Computed values

Crystal; Space group; System; Method; Result
GaAl4Sb5; I-4m2, No. 119; -; GGA-PBEsol; lowest zone-center optical phonon frequency (negative if imaginary) 46.57 cm-1
RbCeSeS; R3m; -; r2SCAN+rVV10; "S-site V_zz 0.104 ×10²¹ V/m²; electric field gradient asymmetry η at the sulfur nucleus 0.00; absolute value of eQV_zz/h at the sulfur nucleus 0.174 MHz; highest ν_NQR(S) 0.087 MHz"
Li2Al2TeSe3; C2, No. 5; -; PET-OMAD-S (machine-learned potential); "Hill shear modulus 15.51 GPa; VRH Young's modulus 40.59 GPa; maximum zone-centre vibrational frequency of the computational cell 369.1 cm-1; energy relative to the composition-weighted average of LiAlSe2 and LiAlTe2 in their I-42d forms 8.074 meV/atom; VRH Poisson's ratio 0.308; longitudinal sound velocity v_l (polycrystalline) 3.902 km/s"
CaZnO2; Pna2_1, No. 33; Li-for-Zn substitution (LiZn); DD-RSH-CAM; "E(+/−) - E_VBM 2.12 eV; E_CBM - E(+/−) 3.37 eV"